| Formula | Space group | Method | Volume [Å³ per atom] |
|---|---|---|---|
| Sc3Rh4Cd | R-3m | r²SCAN | 16.4 |